| compound | space group | system | method | volume [Å³ per atom] |
|---|---|---|---|---|
| La2CP3 | Imm2 | - | PET-OMAD-S (machine-learned potential) | 19.7 |
| TlHgBr5 | C2/c | - | r²SCAN+rVV10 | 34.5 |
| Pd2HfTaSe6 | Cm | no spin | r²SCAN+rVV10 | 22.7 |
| AuLaO2 | P63/mmc | - | SCAN+rVV10 | 15.6 |